formula & symmetry & method & result \\
\hline
LaMnTeO6 & C2/c & r2SCAN+U & saturation magnetisation μ_0M_s 0.38 T \\
NpBa$_{2}$Cs$_{2}$O$_{6}$ & C2/m, no. 12 & r2SCAN meta-GGA & saturation magnetisation μ_0M_s 0.045 T \\
C$_{10}$H$_{8}$CuN$_{10}$ & P2$_{1}$/c, no. 14 & r2SCAN+rVV10 & saturation magnetisation μ_0M_s 0.037 T \\
Ga$_{3}$Sc$_{10}$As$_{3}$ & P$\bar{6}$2m, no. 189 & r2SCAN meta-GGA & saturation magnetisation μ_0M_s 0.039 T; P(E$_{F}$) -8 % \\